{"compound": "amorphous Si58Ca33Zr9 oxide", "method": "r2SCAN+rVV10", "remark": "a learned potential made the glass; this method failed its lab check; its conductivities tend to be low", "Allen-Feldman thermal conductivity at 300 K [W/(m K)]": 0.802, "thermal diffusivity at 300 K [mm²/s]": 0.394}
{"compound": "amorphous InSe (atomic ratio In:Se = 19:81)", "method": "r2SCAN+rVV10", "remark": "a learned potential made the glass; this method failed its lab check; its conductivities tend to be low", "Allen-Feldman thermal conductivity at 300 K [W/(m K)]": 0.155, "thermal diffusivity at 300 K [mm²/s]": 0.114}
{"compound": "amorphous Hf₁₇.₅Sc₈.₄Al₆.₉La₃.₆O₆₃.₅", "method": "r2SCAN+rVV10", "remark": "a learned potential made the glass; this method failed its lab check; its conductivities tend to be low", "Allen-Feldman thermal conductivity at 300 K [W/(m K)]": 0.845, "thermal diffusivity at 300 K [mm²/s]": 0.344}
{"compound": "amorphous Si–Zr–O–N (38.2 at.% Si, 3.3 at.% Zr, 9.4 at.% O and 49.1 at.% N)", "method": "r2SCAN+rVV10", "remark": "a learned potential made the glass; this method failed its lab check; its conductivities tend to be low", "Allen-Feldman thermal conductivity at 300 K [W/(m K)]": 1.23, "thermal diffusivity at 300 K [mm²/s]": 0.604}